Crystal & Space group & Functional & Remark & Result \\
\hline
PbCrF6 & I4/m & MACE-MPA-0 (machine-learned potential) & doubtful & unit cell volume (Z = 2) 331.8 Å³; volume per atom 20.74 Å³ \\
Cu2AuZn5 & Fmmm & r²SCAN & - & volume of the unit cell (32 atoms) 436.8 Å³ \\
TiZrN2 & P-6m2 & PET-OMAD-S (machine-learned potential) & - & unit-cell volume (4 atoms) 42.08 Å³ \\
ordered Ge0.5Sn0.5O2 & P-4m2 & MACE-MPA-0 (machine-learned potential) & - & unit-cell volume 66.46 Å³; number of atoms in the cell 6 \\
CuIn24Si11S36 & P1 & r2SCAN+rVV10 & - & unit cell volume (72 atoms) 1791 Å³ \\
GeSi6C & P3m1 & LDA & - & cell volume V 141.7 Å³; number of formula units Z 1 \\
monoclinic lithium metatitanate & - & HSE & - & cell volume V 421.0 Å³; number of formula units Z 8 \\
ordered YSc0.5Al0.5N2 & R3m & MACE-MPA-0 (machine-learned potential) & - & unit cell volume (hexagonal axes) 297.1 Å³; number of atoms in the cell 24; volume per atom 12.38 Å³ \\
Ag2CuPS4 & I-4 & GGA-PBEsol & - & unit cell volume 309.8 Å³; number of formula units Z 2 \\
Ni2Cu3Al3 & P-62m & optB88-vdW & - & conventional cell volume 101.5 Å³; number of atoms in the cell 8 \\
K3YLu2Te6 & C2/m & r2SCAN+rVV10 & - & volume of the conventional unit cell 818.8 Å³; number of formula units Z 2; volume per atom 34.12 Å³ \\
KCu2(SO4)2(OH)·H2O & Cm & r²SCAN & - & unit cell volume (Z = 2) 381.2 Å³ \\
MgNiTe4 & P21/c & GGA-PBEsol & - & volume of the unit cell 296.9 Å³; number of formula units Z 2 \\
Nb4V2C3 & P31m & SCAN & - & unit-cell volume (9 atoms) 118.1 Å³ \\
Li5NiN2 & P-3m1 & GGA-PBE & - & unit-cell volume (8 atoms) 87.76 Å³ \\
InB3N4 & Pmm2 & rev-vdW-DF2 & - & unit cell volume 91.26 Å³; number of formula units Z 1 \\